At the r2SCAN meta-GGA level, orthorhombic Y$_5$Si$_3$N$_9$ (space group Cmce) shows a volume per atom of 12.6 Å³/atom.
According to r2SCAN meta-GGA, cubic Mg$_3$Ni$_2$Sn (space group Fd-3m) has a magnitude of the Ni quadrupole coupling constant of 8.25 MHz, a highest pure quadrupole resonance frequency of nickel of 4.13 MHz, a principal EFG component V$_{zz}$ at the Sn site of -14.3 ×10²¹ V/m² and an electric field gradient asymmetry η at the tin nucleus of 0.00.
According to r2SCAN meta-GGA, the (010) surface of Hf6CoPd2 (space group Amm2) (6.9 Å film) has an avg. NN distance r$_{NN}$ of 2.645 Å, a geometric slab thickness excluding atomic radii of 4.857 Å and a shortest interatomic distance of 2.540 Å.
At the PET-MAD-S 1.6 (machine-learned potential) level, KAgLa2Cd2F12 (space group P-6) shows a Hill shear modulus of 24.85 GPa, a Young's modulus (Voigt–Reuss–Hill average) of 68.02 GPa, an elastic tensor component C$_{11}$ of 118.8 GPa, an elastic tensor component C$_{12}$ of 75.41 GPa, an elastic tensor component C$_{13}$ of 64.42 GPa and an elastic tensor component C$_{33}$ of 131.7 GPa.
At the r²SCAN+rVV10 level, tetragonal Cs$_{10}$O$_3$Br$_4$ (space group I4/mmm) shows an energy above the convex hull of 62 meV per atom, an E$_{coh}$ of 2.88 eV atom⁻¹ and a calculated density of 4.30 g/cm³.
According to r²SCAN+rVV10, orthorhombic Cu$_2$ZnSnTe$_2$Se$_2$ (space group Fmm2) has a DOS at E$_F$ with SOC of 0.04 per eV per atom.
At the r2SCAN meta-GGA level, the (100) facet of tetragonal Pd$_5$CdP (space group P4/mmm) (outermost layer Pd$_3$P, subsurface Pd$_2$Cd and, on the other side, outermost layer Pd$_2$Cd, subsurface Pd$_3$P) shows an avg. surface energy γ$_s$ of 1.48 J m-2 and an average isotropic surface stress (positive = tensile) of 1.9 N/m.
At the r2SCAN meta-GGA level, tetragonal Sr$_2$Ir$_3$CuSn$_4$ (space group P-4m2) shows a real part of the dielectric constant at a wavelength of 633 nm of -5.8 and an imaginary part of the dielectric constant at a wavelength of 633 nm of 11.
According to GGA-PBEsol, TaNb2Ni2Al7 (space group Cm) (at 8 GPa) has a volume per atom of 14.2 Å³/atom.
At the revTPSS level, monoclinic Au$_3$NbSe$_2$STe (space group Cm) shows a hole conductivity effective mass (directional harmonic mean) of 0.418 m0.
According to r2SCAN meta-GGA, AlB2-type tantalum diboride has an imaginary part of the dielectric constant due to interband transitions at 0.5 eV of 48, an imaginary part of the dielectric constant due to interband transitions at 0.75 eV of 25, an imaginary part of the dielectric constant due to interband transitions at 1 eV of 21, an imaginary part of the dielectric constant due to interband transitions at 1.25 eV of 17, an imaginary part of the dielectric constant due to interband transitions at 1.5 eV of 17 and an imaginary part of the dielectric constant due to interband transitions at 2 eV of 16.
At the r²SCAN+U level, RbCoSbF₆ (space group P3) shows an enthalpy of formation of -2.54 eV atom⁻¹.
At the r²SCAN+rVV10 level, triclinic Ca$_4$Be$_3$(SeO$_4$)F$_{12}$ (space group P1) shows an enthalpy of formation of -3.41 eV atom⁻¹.
According to HSE06 + SOC, electrons in RbCa2Nb3O10 (space group P4/mmm) has a thermopower S with 1e+18 carriers/cm³ at 600 K of -501 μV/K, a thermopower S with 1e+19 carriers/cm³ at 600 K of -304 μV/K, a thermopower S with 1e+20 carriers/cm³ at 600 K of -128 μV/K and a thermopower S with 1e+21 carriers/cm³ at 600 K of -41 μV/K.
At the HSE06 hybrid DFT level, a missing Lu atom (Va$_\text{Lu}$) in scheelite-type lutetium orthovanadate (remark: further charges may be stable) shows an E$_c$ − ε(+3/+2) of 3.97 eV, an E$_c$ − ε(+2/+1) of 3.06 eV, an ε(+1/−1) − E$_v$ of 1.51 eV and an E$_c$ − ε(+1/−1) of 2.66 eV.
According to MEAM (force field), L12 PtNi$_3$ (biaxially strained by -1% in the (110) plane) has a volume per atom of 11.8 Å³/atom.
According to r²SCAN+rVV10, InGaSb$_2$ (100) [zincblende (110)] on a gallium arsenide (110) substrate has an ideal work of separation of 0.70 J m-2, a shortest distance across the interface of 2.39 Å and an interface dipole of -0.41 eV.
At the rVV10 level, trigonal HfZrNbTe$_6$ (space group P3m1) (biaxially strained by -1.6% in the (0001) plane) shows a lowest ω$_{opt}$(Γ) (< 0 if imaginary) of 19.95 1/cm.
According to r²SCAN+rVV10, tantalum nitride (10-11) [P-62m] on a cobalt disilicide (110) substrate has an ideal work of separation of 3.11 J m-2, a shortest distance across the interface of 1.76 Å and a contact potential difference of -0.88 eV.
At the r2SCAN meta-GGA level, tetragonal VPd$_6$Al (space group P4/mmm) shows a shear modulus of elasticity of 69 GPa and a Young's modulus E of 185 GPa.
According to r²SCAN+rVV10, orthorhombic Rb$_8$Sb$_2$Po (space group Immm) has an energy above the convex hull of 0.0 meV per atom, an E$_{coh}$ of 2.01 eV atom⁻¹, a calculated density of 3.80 g/cm³ and a heat of formation with spin-orbit effects included of -0.653 eV atom⁻¹.
At the r2SCAN meta-GGA level, monoclinic NbRhPt$_4$ (space group C2/m) shows a real part of the dielectric constant at a wavelength of 633 nm of -1.1 and an imaginary part of the dielectric constant at a wavelength of 633 nm of 33.
At the GGA-PBEsol level, Mg3ZnO4 (space group P3m1) (+0.75% biaxial strain in the (0001) plane) shows a volume per atom of 12.0 Å³/atom.
According to r²SCAN+rVV10, trigonal ordered CdSe$_{0.5}$S$_{0.5}$ (space group P3m1) (at a temperature of 300 K) has an a-axis lattice thermal conductivity of 6.5 W/mK, a lattice thermal conductivity along the b axis of 6.5 W/mK and a LTC along the c-axis of 6.1 W/mK.
According to r²SCAN+rVV10, orthorhombic ordered Hg$_{0.75}$Cd$_{0.25}$Se (space group Pmn2$_1$) has a wavenumber shift per unit pressure of the highest-lying mode of 6.1 cm-1/GPa, a γ$_i$ of the highest-frequency mode of 1.72, a minimum Grüneisen coefficient of vibrational modes with wavenumbers of at least 50 cm-1 of 0.9 and a bulk modulus B of 53 GPa.
According to r²SCAN+rVV10, orthorhombic CoCrSe$_2$ (space group Pmm2) has a minimum Co–Se interatomic distance of 2.40 Å and a minimum Cr–Se interatomic distance of 2.41 Å.
According to r2SCAN meta-GGA, hexagonal YCsO$_2$ (space group P6$_3$/mmc) has a median energy of optical transitions of 9.437 eV.
According to HSE06 hybrid DFT, the (110) facet of orthorhombic In$_5$As$_3$S$_3$ (space group Pmm2) (outermost layer half a plane of In, subsurface S, from the bulk band edges) has a surface ionization potential of 5.66 eV.
At the vdW-DF2 level, the (001) facet of B20 PtAl (space group P2$_1$3) (7.3 Å thick film) shows a vacuum work function of 4.52 eV.
According to optB86b-vdW, LaPd2Cd (space group R-3m) has an enthalpy of formation of -0.67 eV atom⁻¹.
According to r²SCAN+rVV10 shifted to the HSE06 gap, orthorhombic ZnMoPoO$_6$ (space group P2$_1$2$_1$2) has a real part of the refractive index for E ∥ a at 589 nm of 2.30, a refractive index along the b axis at 589 nm of 2.35 and a refractive index n$_c$ at 589 nm of 2.19.
At the r²SCAN+rVV10 with HSE06 band edges level, a missing Se atom (VSe) in monoclinic TeSe$_5$ (space group C2) (4c site (0.11, 0.61, 0.34), most favorable growth conditions for this defect) (remark: further charges may be stable) shows a defect formation energy of the +2 charge state for E$_F$ at the valence band edge of 0.62 eV, a defect formation energy of the +1 charge state for E$_F$ at the valence band edge of 0.79 eV, a defect formation energy of the 0 charge state for E$_F$ at the valence band edge of 1.28 eV, a defect formation energy of the -1 charge state for E$_F$ at the valence band edge of 1.75 eV and a defect formation energy of the -2 charge state for E$_F$ at the valence band edge of 2.51 eV.